Calculated properties

crystal, symmetry, theory, result
Ba2TeBr2, R-3m, r2SCAN+D3(BJ), "unit-cell volume (hexagonal axes, 15 atoms) 633.2 Å³"
GdSbTe3, Pnma, r2SCAN+rVV10, unit-cell volume 646.2 Å³; number of atoms in the cell 20